DFT results

At the r2SCAN with HSE06 band edges level, Sm on Cu's site in Cu2MgSnS4 in I-42m (in the growth that favours it most) (remark: further charges may be stable) shows an E_form at the VBM (q = +2) of 1.00 eV, an E_form at the VBM (q = +1) of 2.15 eV and an E_form at the VBM (q = 0) of 3.00 eV.
At the DFT-r2SCAN level, CuCaKH4 in P21/m, no. 11 shows a me* (DOS) of 1.8 m₀, a conduction-band effective DOS at 300 K of 6.1e+19 per cm³, an energy distance from the lowest conduction band to the next of 0.22 eV, a mh of 3.7 m₀, a mdh* of 8.8 m₀ and an effective valence band density of states (300 K) of 6.5e+20 per cm³.
At the DFT (LDA) level, MgI2 in R-3m, no. 166 (remark: without LO-TO splitting) shows a top zone-centre optical mode of 276 cm⁻¹.
At the DFT-r2SCAN level, bismuth replacing cobalt (Bi_Co) in L10 PtCo in P4/mmm, no. 123 (substitution level 1/16) (remark: doubtful: it includes the strain energy of another functional's geometry) shows a ΔE_sub of 1.33 eV.